When Zn2HgS3 in R3m, #160 is calculated with PET-OMat-S+D3(BJ) (machine-learned potential), the cell volume (hexagonal axes, 18 atoms) is 386.1 Å³ and the volume per atom is 21.45 Å³. We ran DFT (PBEsol) on Ga4PdIr2Ba in R-3m, #166 and found that its cell volume (hexagonal axes) is 445.5 Å³, its number of atoms in the cell is 24 and its volume per atom is 18.56 Å³. We ran r2SCAN meta-GGA on Cr2AlTe4 in P-3m1, #164 and found that its cell volume (Z = 2) is 387.5 Å³. When NbW3Co3NiGe4 in Pm is calculated with DFT (PBEsol), the cell volume (12 atoms) is 159.1 Å³.